DFT results

Q: What does GGA-PBEsol give for tetragonal Sr2K2NiO2Se2 (No. 139)?
A: The volume is 20.2 Å³ per atom.

Q: What does r2SCAN + spin-orbit coupling give for monoclinic Cr2Rh6Pd (No. 12)?
A: The magnetic anisotropy constant is 0.81 MJ/m³, the magnetic anisotropy energy is 0.32 meV per magnetic atom, the magnetic anisotropy field is 8.1 T, the magnetic hardness parameter is 4.01, the bound on the energy product is 13 kJ/m³ and the spin magnetisation is 0.25 T.